## SrRh6As4 (space group #187)
r2SCAN results
plasma energy ħω_p: 3.1 eV
rms Fermi velocity: 0.36 ×10⁶ m/s
N(E_F) for both spins: 0.46 per eV per atom
total e–ph coupling constant: 0.45
electron–phonon transport coupling constant λ_tr: 0.46
phonon energy at 50% of the integrated transport EPC strength λ_tr: 16 meV

## Al4NP3 (space group #38), at 4 gigapascals
r2SCAN results
remark: without LO-TO splitting
top zone-centre optical mode: 593 1/cm